| crystal | symmetry | functional | remark | net magnetic moment [μB per formula unit] |
|---|---|---|---|---|
| Pd2Pb2Ge | Cmc21 | r2SCAN | - | 0.00 |
| Al<sub>13</sub>Ti<sub>3</sub>O<sub>21</sub> | R-3 | r2SCAN | the magnetic order is undecided | 0.55 |
| CoNiB | Ima2 | PBE | other calculations of this phase find no net moment | 0.59 |
| PdB | Cmcm | r2SCAN | - | 0.00 |
| Zr<sub>5</sub>Sn<sub>3</sub> | P6<sub>3</sub>/mcm | r²SCAN+rVV10 | - | 0.00 |
| α-NbPt<sub>3</sub> | - | r2SCAN | - | 0.00 |
| Cu<sub>2</sub>SeO<sub>5</sub> | C2/m | LDA | - | 0.02 |
| TlW<sub>6</sub>Br<sub>9</sub>Cl<sub>4</sub> | Imm2 | r²SCAN+rVV10 | - | 0.00 |
| Y<sub>2</sub>Pd<sub>2</sub>Cd | P4/mbm | BEEF-vdW | - | 0.00 |
| CsSc<sub>12</sub>Hf<sub>8</sub>B<sub>4</sub>S<sub>18</sub> | Pmm2 | PBEsol | - | 0.00 |
| SnSi<sub>23</sub>Se<sub>48</sub> | C2 | rev-vdW-DF2 | - | 0.00 |
| Li<sub>2</sub>CoV<sub>3</sub>O<sub>10</sub> | Pm | r2SCAN | another spin order may be lower | 4.0 |
| Co<sub>2</sub>Ni<sub>2</sub>Cu | R-3m | PBEsol | another spin order may be lower | 4.41 |
| Rb2HfI6 | P-3m1 | r²SCAN+rVV10 | - | 0.00 |
| Sc2CrAl3 | P63/mmc | r2SCAN | - | 3.20 |
| Mg<sub>27</sub>Te<sub>16</sub>Se<sub>7</sub>S<sub>4</sub> | R3m | r²SCAN+rVV10 | - | 0.00 |
| CdIn<sub>2</sub>Se<sub>2</sub>S<sub>2</sub> | F-43m | r²SCAN+rVV10 | - | 0.00 |
| HgPuBr<sub>6</sub> | C2/m | r²SCAN+rVV10 | - | 4.0 |
| Hf<sub>2</sub>B<sub>2</sub>C | R-3m | r2SCAN | - | 0.00 |
| Cu<sub>3</sub>CdPd<sub>12</sub>S<sub>7</sub> | R3m | r2SCAN | - | 0.00 |
| Na<sub>2</sub>BeGe<sub>3</sub> | Pmm2 | r²SCAN+rVV10 | - | 0.00 |
| Th<sub>2</sub>W<sub>2</sub>O<sub>7</sub> | Fd-3m | r2SCAN | - | 0.00 |
| Si<sub>9</sub>Se<sub>2</sub> | P-4m2 | r²SCAN+rVV10 | - | 0.00 |
| PuRu<sub>3</sub>B<sub>2</sub> | P6/mmm | PBEsol+SOC | - | 3.74 |